When 2H-SiC in P63mc (-0.75% biaxial strain in the (0001) plane) is calculated with GFN1-xTB (tight binding), the energy difference ΔE with respect to the unstrained lattice is 1.978 meV atom⁻¹ and the mean in-plane stress (negative in compression) is -3.780 GPa.
We ran DFT-PBE on AlV2B6 in P6/mmm, No. 191 and found that its net magnetization is 0.0 μ_B/atom.
When LaCoGeSi2 in I4mm is calculated with DFT-r2SCAN, the calculated E_gap is 0.0 eV.
When La2IO6Cl in P1, No. 1 is calculated with DFT-r2SCAN, the formation energy is -2.1 eV atom⁻¹.